Calculations on copper(001) deposited on Fe2P-structured palladium silicide (112̄1) with r2SCAN+rVV10 yield a W_sep of 2.95 J m⁻², an effective work of adhesion min(W_sep, 2γ_metal) of 2.95 J m⁻², a θc of 63 ° and a metal–substrate distance of 1.67 angstrom. With DFT (r2SCAN), we obtain for TiV₃N₂ [Imma, #74] a ΔEf of -1.12 eV per atom. With DFT (r2SCAN), we obtain for MgScAlO4 [Imma] a magnetization M of 0.00 Bohr magnetons per atom. With DFT (PBEsol), we obtain for InNbO₄ [C2/c, #15] (lattice fixed to that of BiNbO₄) an optical transition energy (median) of 6.031 eV. With DFT (r2SCAN), we obtain for Sc₂ZnGa₃ [Fmmm, #69] a plasma energy ħω_p of 4.36 eV, a vF,rms of 5.45 ×10⁵ m/s, a ρ0 × λ of 15.0 ×10⁻¹⁶ Ω m², a minimum plasma frequency of 4.26 eV, a Drude plasma energy (maximum over directions) of 4.45 eV and a product of bulk resistivity and mean free path (ρ0λ) along the optimal axis of 14.7 ×10⁻¹⁶ Ω m². With r2SCAN+rVV10, we obtain for LiAl(NH₂)₄ [P2₁/c, #14] a calculated monolayer band gap of 4.10 eV. Calculations on La₆TlIn₃ [Pmm2, #25] with PET-OMAD-S (machine-learned potential) yield a ΔEf of -0.48 eV per atom. Calculations on a N-site vacancy (V_N) in ordered Ga₀.₅Al₀.₅N [I4̄2d, #122] with r2SCAN with HSE06 band edges yield a 0–0 transition energy for hole capture starting from charge state 0 of 3.48 eV, a relaxation energy for hole capture in charge state 0 of 0.73 eV, a mean phonon energy ħω for hole capture at q = 0 of 59 meV, a lower-bound estimate of the Huang–Rhys parameter S for hole trapping in charge state 0 of 12.4, a classical barrier for nonradiative hole capture in charge state 0 of 2.56 eV and a peak photon energy emitted if hole capture by the 0 charge state is radiative of 2.74 eV. Calculations on the (101) surface of ZnBe2Te3 [Cc] with r2SCAN+rVV10 yield a specific surface energy of 0.52 J m⁻². Calculations on a substitutional Mn impurity at the Cu site (Mn_Cu) in ordered CuAlS₁.₅Se₀.₅ [C2, #5] (1 out of 8) with PBEsol+DMFT yield a maximum dynamically screened moment of a d shell in the paramagnetic state of 3.810 Bohr magnetons and a largest instantaneous d-shell magnetic moment of 3.857 Bohr magnetons. With r2SCAN+rVV10, we obtain for ScPSe3S [P-1] an electron effective mass at 20° from the b axis of 0.66 m_0, an electron effective mass at 22° from the normal to the bc plane of 0.69 m_0 and an electron mass 11° off the ab-plane normal of 4.4 m_0. With r2SCAN+rVV10 with HSE06 band edges, we obtain for monolayer lanthanum oxybromide stacked on monolayer molybdenum ditelluride a conduction band offset Ec(LaOBr) − Ec(MoTe₂) of 1.31 eV. Calculations on Sc₂AlB₆ [P6/mmm, #191] with DFT (r2SCAN) yield a Vzz(Sc) of 0.77 ×10²¹ V/m², an electric field gradient asymmetry η at the scandium nucleus of 0.00, a magnitude of the Sc quadrupole coupling constant of 4.09 MHz, a highest pure quadrupole resonance frequency of scandium of 0.876 MHz, a Vzz(Al) of 0.94 ×10²¹ V/m² and an electric field gradient asymmetry η at the aluminum nucleus of 0.00. Calculations on PtBe₅ [F4̄3m, #216] with DFT (r2SCAN) (remark: may be too low, without LO-TO splitting) yield an upper limit of the phonon spectrum of 886 cm^-1. With DFT (r2SCAN), we obtain for Y₂RuGe [Amm2, #38] a modulus of elasticity in shear of 33.5 GPa, an E of 89.4 GPa, a Poisson ratio (ν) of 0.33, a calculated density of 6.58 g/cc, a bulk modulus of 89.6 GPa and an elastic anisotropy (universal index) of 0.99. With r2SCAN+rVV10, we obtain for InBN₂ [P4̄m2, #115] ((110) in-plane biaxial strain of +0.75%) a calculated bandgap energy of 1.01 eV. With DFT (r2SCAN), we obtain for CuPtTaO6 [P42nm] an ab-plane effective electron mass of 7.6 m_0 and an electron effective mass along the c axis of 4.3 m_0. Calculations on FeCu₃Al₆ [P3m1, #156] with DFT (r2SCAN) yield a Fe 3d projected DOS at the Fermi level (states/eV per Fe atom) of 0.94, a Cu 3d projected DOS at the Fermi level (states/eV per Cu atom) of 0.048 and an Al 3p projected DOS at the Fermi level (states/eV per Al atom) of 0.17. Calculations on EuMoF₆ [R3̄, #148] with hybrid DFT (HSE06) yield a max abs(m) in Eu atomic spheres of 5.96 Bohr magnetons and a max abs(m) in Mo atomic spheres of 1.67 Bohr magnetons. With MN12-SX, we obtain for Mg3Cd4Se2Te5 [P1] a calculated max. energy gap near EF of 2.029 eV and a calculated E_LUMO − E_HOMO of 2.029 eV. With DFT (r2SCAN), we obtain for Ba₂Ni₉B₆ [R3̄c, #167] a barium 5p occupation number per atom of 5.9, a Ba 5p-band center vs. EF (occupied states) of -13.50 eV, a nickel 3d occupation number per atom of 8.8, a Ni 3d-band center vs. EF (occupied states) of -2.05 eV, a boron 2p occupation number per atom of 2.9 and a B 2p-band center vs. EF (occupied states) of -4.20 eV. Calculations on the Mo 3d core level of MoP [P-6m2] (reference: molybdenum, in space group 229) with DFT (r2SCAN) yield a core-electron binding energy (CEBE) measured from the Fermi level of 227.80 eV, a XPS binding energy shift of -0.10 eV, an initial-state shift of 0.03 eV and a core-hole screening contribution to the binding energy shift of -0.13 eV. Calculations on the vanadium aluminum carbide/AlGaSb₂(001) interface with DFT (r2SCAN) yield an interface energy per unit area of 1.17 J m⁻². With DFT (r2SCAN), we obtain for Ba₈RhAu₃ [C222, #21] a resistivity–mean free path product along the worst axis of 68.6 ×10⁻¹⁶ Ω m².